Ag2 Nb4 O11 (space group Cc, monoclinic); r2SCAN with the gap of HSE06, with independent particles; imaginary part of the film's refractive index at 633 nm 0.00; thin-film refractive index (n) at λ = 633 nm 2.42